crystal & symmetry & theory & average distance from Sr to its 3 nearest neighbors [angstrom] & average distance from Ca to its 3 nearest neighbors [angstrom] \\
\hline
ordered Sr1.5Ca0.5NBr & #6 & GGA-PBEsol & 2.598 & 2.486 \\